{"compound": "ScCu5Sb", "space_group": "P4/mmm", "method": "r²SCAN", "volume of the conventional unit cell (7 atoms) [Å³]": 109.7}
{"compound": "Al3PAsSb", "space_group": "Cm", "method": "PBEsol", "volume of the conventional unit cell (12 atoms) [Å³]": 287.4}
{"compound": "In2Ga3P2Sb3", "space_group": "Imm2", "method": "PET-MAD-S 1.6 (machine-learned potential)", "volume of the conventional unit cell [Å³]": 545.8, "number of formula units Z": 2, "volume per atom [Å³]": 27.29}
{"compound": "rock-salt lithium fluoride", "method": "MACE-MPA-0 (machine-learned potential)", "volume of the conventional unit cell [Å³]": 68.92, "number of atoms in the cell": 8, "volume per atom [Å³]": 8.616}
{"compound": "rock-salt PbTe", "space_group": "Fm-3m", "method": "r²SCAN", "volume of the conventional unit cell (8 atoms) [Å³]": 279.1}
{"compound": "KNi3SbO6", "space_group": "C2/m, No. 12", "method": "r2SCAN+U", "volume of the conventional unit cell (44 atoms) [Å³]": 528.0, "volume per atom [Å³]": 12.00}
{"compound": "Mg2Cu3Si", "space_group": "P63/mmc, No. 194", "method": "r²SCAN", "volume of the conventional unit cell [Å³]": 167.8, "number of formula units Z": 2, "volume per atom [Å³]": 13.98}
{"compound": "zirconia", "space_group": "Pca21, No. 29", "method": "PBEsol", "volume of the conventional unit cell [Å³]": 134.6, "number of atoms in the cell": 12}